{"compound": "BaSr2MnSe4", "space_group": "Cmcm", "method": "r²SCAN+rVV10", "Pugh ratio (K/G)": 2.05, "longitudinal sound velocity v_L [km s⁻¹]": 3.87, "transverse speed of sound [km s⁻¹]": 2.11, "average sound velocity [km s⁻¹]": 2.35, "Debye temperature T_D [K]": 225, "theoretical minimum κ_L [W/m·K]": 0.47}
{"compound": "BaY2F8", "space_group": "P4/mmm", "method": "r2SCAN", "Pugh ratio (K/G)": 1.88, "longitudinal sound velocity v_L [km s⁻¹]": 5.29, "transverse speed of sound [km s⁻¹]": 2.95, "average sound velocity [km s⁻¹]": 3.29, "Debye temperature T_D [K]": 383, "theoretical minimum κ_L [W/m·K]": 0.95, "measured": "BaY2F8 (C2/m): Debye temperature = 389 K (calorimetric, from 1.5-25 K data, specific heat)"}
{"compound": "Mg4Ag3", "space_group": "R-3", "method": "r2SCAN", "remark": "metallic, and in good metals electrons carry most of the heat", "Pugh ratio (K/G)": 2.13, "longitudinal sound velocity v_L [km s⁻¹]": 4.41, "transverse speed of sound [km s⁻¹]": 2.37, "average sound velocity [km s⁻¹]": 2.65, "Debye temperature T_D [K]": 298, "theoretical minimum κ_L [W/m·K]": 0.73}
{"compound": "K3MoO(SH)S3", "space_group": "Pmn2_1", "method": "r²SCAN+rVV10", "Pugh ratio (K/G)": 1.76, "longitudinal sound velocity v_L [km s⁻¹]": 3.92, "transverse speed of sound [km s⁻¹]": 2.23, "average sound velocity [km s⁻¹]": 2.48, "Debye temperature T_D [K]": 255, "theoretical minimum κ_L [W/m·K]": 0.56}
{"compound": "VO2(B)", "space_group": "C2/m", "method": "r²SCAN+U", "Pugh ratio (K/G)": 2.84, "longitudinal sound velocity v_L [km s⁻¹]": 8.06, "transverse speed of sound [km s⁻¹]": 3.95, "average sound velocity [km s⁻¹]": 4.43, "Debye temperature T_D [K]": 587, "theoretical minimum κ_L [W/m·K]": 1.8, "measured": "VO2 (phase not stated): Debye temperature = 700 K (powder, calorimetric, from heat capacity at 150 K, insulating phase)"}
{"compound": "La3Al4Sn2", "space_group": "C2/m", "method": "r2SCAN", "remark": "metallic, and in good metals electrons carry most of the heat", "Pugh ratio (K/G)": 1.35, "longitudinal sound velocity v_L [km s⁻¹]": 4.95, "transverse speed of sound [km s⁻¹]": 3.02, "average sound velocity [km s⁻¹]": 3.33, "Debye temperature T_D [K]": 333, "theoretical minimum κ_L [W/m·K]": 0.69}
{"compound": "CuSe3I", "space_group": "R-3m", "method": "r²SCAN+rVV10", "Pugh ratio (K/G)": 1.79, "longitudinal sound velocity v_L [km s⁻¹]": 2.91, "transverse speed of sound [km s⁻¹]": 1.65, "average sound velocity [km s⁻¹]": 1.83, "Debye temperature T_D [K]": 182, "theoretical minimum κ_L [W/m·K]": 0.38}
{"compound": "Rh3IrAl4", "space_group": "Pmmm", "method": "r2SCAN", "remark": "metallic, and in good metals electrons carry most of the heat", "Pugh ratio (K/G)": 1.95, "longitudinal sound velocity v_L [km s⁻¹]": 6.29, "transverse speed of sound [km s⁻¹]": 3.47, "average sound velocity [km s⁻¹]": 3.87, "Debye temperature T_D [K]": 487, "theoretical minimum κ_L [W/m·K]": 1.3}